Simulation summary

tetragonal CaN2Sn in I-42d, tetragonal by r2SCAN -> cell volume (Z = 4) 252.5 Å³
hexagonal In3PtSn2Sr3 in P-62m, hexagonal by MACE-MPA-0 (machine-learned potential) -> cell volume 256.3 Å³, number of atoms in the cell 9
monoclinic LuO8RbW2 in C2/c, monoclinic by HSE06 -> cell volume (Z = 4) 634.1 Å³, volume per atom 13.21 Å³
orthorhombic CsPbSe4V in P212121, orthorhombic by r²SCAN+rVV10 -> cell volume 898.5 Å³, number of formula units Z 4